Calculations on Al2LaO6Ti [No. 164] with PBEsol yield a calculated band-gap energy of 0.00 eV.
Calculations on InK3Np2S6 [No. 12] with r²SCAN+rVV10 yield an energy above the ground-state hull of 37 meV atom⁻¹, a cohesive energy E_c of 4.45 eV/atom, a density of 4.76 g/cc and a ΔH_f (incl. SOC) of -1.588 eV/atom.
With r²SCAN+U shifted to the HSE06 gap, we obtain for Y2V2O7 [Fd-3m] a direct absorption coefficient at 589 nm of 0.00 per μm and an ideal solar cell efficiency for a 0.5 μm thick absorber with direct absorption only of 7.6 %.
Calculations on NaInSeS [I212121] with r²SCAN+rVV10 yield an energy above the ground-state hull of 57 meV atom⁻¹, a cohesive energy E_c of 3.40 eV/atom and a density of 3.77 g/cc.